Crystal; Symmetry; System; Method; Remark; Result
orthorhombic YIrGa4; No. 63; -; r2SCAN; -; "elastic constant (C11) 174 GPa; elastic constant (C12) 61.3 GPa; elastic constant (C13) 91.6 GPa; elastic constant (C22) 200 GPa; elastic constant (C23) 64.6 GPa; elastic constant (C33) 134 GPa"
cubic Mn2CoSn; No. 216; uniaxial strain ∥ [111]: +2.4%, transverse dimensions constant; PBEsol; doubtful; lowest optical phonon at the zone centre (negative if imaginary) 177.2 cm⁻¹
orthorhombic PaIrS4; No. 66; -; HSE06; -; "calculated least direct gap 1.66 eV; calculated band gap with spin-orbit coupling 1.71 eV; calculated least direct gap with spin-orbit coupling 1.73 eV"
orthorhombic Ag3BrI2; No. 44; -; PBEsol; -; bulk modulus 35 GPa
orthorhombic La2NiTe6; No. 38; -; r2SCAN; -; "spin polarisation of the current, negative for the minority spin 0.00 %; lowest plasma frequency of any direction 0.41 eV; highest plasma frequency of any direction 5.12 eV; resistivity times mean free path 25.1 10⁻¹⁶ Ω m²; resistivity times mean free path, along the best axis 16.4 10⁻¹⁶ Ω m²; root-mean-square Fermi velocity 7.33 10⁵ m/s"
FeCo14Ge; P4/mmm; -; r2SCAN; -; "plasma frequency 4.62 eV; rms Fermi velocity 3.67 ×10⁵ m/s; resistivity times mean free path 11.8 ×10⁻¹⁶ Ω m²; lowest plasma frequency 4.56 eV; highest plasma frequency 4.73 eV; resistivity times mean free path along best axis 11.0 ×10⁻¹⁶ Ω m²"
monoclinic Ag2CdSiSe2S2; No. 7; -; PBEsol; -; formation energy -0.40 eV per atom
(100)-oriented cubic Ti6Ta2C7 surface; No. 225; -; r2SCAN; -; surface energy 1.87 J/m²
orthorhombic Tb2Ni2Al; No. 71; -; r2SCAN; -; "vibrational free energy (50 K) 26 meV/atom; vibrational free energy (100 K) 21 meV/atom; vibrational free energy (200 K) -2 meV/atom; vibrational free energy (298 K) -36 meV/atom; vibrational free energy (600 K) -183 meV/atom; vibrational free energy (1000 K) -438 meV/atom"
Cu3Cr4(PO4)6; P-1; -; r²SCAN+U; -; "bulk over shear modulus 2.18; longitudinal sound speed 7.61 km/s; transverse sound speed 4.06 km/s; mean sound speed 4.54 km/s; Debye temperature 613 K; minimum lattice thermal conductivity 1.8 W/(m K)"
orthorhombic Ti3Ir2Zn2; No. 65; -; r2SCAN; -; resistivity times mean free path along worst axis 32.9 ×10⁻¹⁶ Ω m²
monoclinic FeCo7Pt8; No. 12; -; PBEsol+DMFT; -; "largest lasting moment of a d shell in the paramagnet 2.728 μB; largest instantaneous moment of a d shell 2.917 μB"
tetragonal NaIrAs; No. 129; -; r2SCAN; -; "reflectance (450 nm) 39 %; reflectance (550 nm) 35 %; reflectance (633 nm) 32 %; reflectance (650 nm) 30 %"
trigonal Na6LiSc14As7S14; No. 147; -; r²SCAN+rVV10; -; "shear modulus 45 GPa; Young's modulus 111 GPa"
orthorhombic TiNiIrPt; No. 47; -; r2SCAN; -; "sizes of spin moments (with spin-orbit coupling, Ni) 0.57 μB; sizes of spin moments (with spin-orbit coupling, Ir) 0.20 μB; net spin moment (with spin-orbit coupling) 0.69 μB per formula unit"
rhombohedral Sc4MgRh2Ga; No. 166; -; r2SCAN; -; "nearest neighbours (Sc–Rh) 2.82 Å; nearest neighbours (Sc–Ga) 2.83 Å; nearest neighbours (Sc–Mg) 2.89 Å"
hexagonal YbRe3O12; No. 176; -; r²SCAN shifted to the HSE06 gap; -; "refractive index at long wavelengths 1.78; electronic permittivity 3.18; refractive index at 589 nm 1.81; birefringence at long wavelengths 0.023; birefringence at 589 nm 0.023; Abbe number 52"
monoclinic Ca3Ag2Zn4; No. 12; -; r2SCAN; -; resistivity times mean free path along worst axis 15.9 ×10⁻¹⁶ Ω m²
rhombohedral Pd2AuSn4; No. 166; pressure: 2.5 GPa; PBEsol; -; density of states within about 0.2 eV of the Fermi level 0.333 states/eV per atom
CaAsN; P21/m; -; r2SCAN; -; "absorption of a small sphere in water (400 to 700 nm) 19 μm²/μm³; absorption of a small sphere in water (700 to 1350 nm) 3.2 μm²/μm³"
NbSn2S6; -; neutral S vacancy (next to 1 Nb and 2 Sn) in a sheet, 27-atom cell; PBEsol; -; density of states within about 0.4 eV of the Fermi level 0.265 states/eV per atom
hexagonal La3CuSnSe7; No. 173; -; r²SCAN + spin-orbit coupling; -; "undoped Seebeck coefficient (a, 900 K) 81 μV/K; undoped Seebeck coefficient (c, 900 K) -685 μV/K"
tetragonal MgAg2In; No. 123; -; r2SCAN; -; resistivity times mean free path along worst axis 14.0 ×10⁻¹⁶ Ω m²
rhombohedral C4F6; No. 166; -; rVV10; doubtful; mean electron effective mass 6.83 electron masses
monoclinic NiP4O11; No. 14; V_O[0] defect, Wyckoff 4e, x = 0.25, y = 0.07, z = 0.13, oxygen-rich growth conditions; r²SCAN+U; -; formation energy 3.78 eV
orthorhombic Cd2ZnS2Se; No. 44; -; MN12-SX; -; calculated band gap 2.01 eV
triclinic BaPu2Cl8; No. 2; -; r²SCAN+rVV10; -; "sizes of spin moments (with spin-orbit coupling, Pu) 4.58 μB; net spin moment (with spin-orbit coupling) 9.70 μB per formula unit"
orthorhombic Zr3PN; No. 63; -; r2SCAN; -; "absorption of a small sphere in water (400 to 700 nm) 18 μm²/μm³; absorption of a small sphere in water (700 to 1350 nm) 4.6 μm²/μm³"
Y3ScO6; R-3; -2% uniaxial strain along [11-20]; HISS; -; calculated smallest direct gap 6.992 eV
ZnWN2; P63/mmc; W on Zn's site; r²SCAN with HSE06 band edges; further charges may be stable; transition level below conduction band (+2/+1) 0.94 eV
SrFeOsO6; P312; -; HSE06; -; calculated least direct gap 0.80 eV
monoclinic HfO2; No. 14; Cu_i-In_Hf complex; HSE06; the host may rearrange around In_Hf–Cu_i(-2); "transition level above valence band (0/-2) 5.01 eV; transition level below conduction band (0/-2) 0.68 eV"